DFT results

UPt2Sn (space group No. 194)
functional: LDA
cell volume per atom: 20.6 Å³ per atom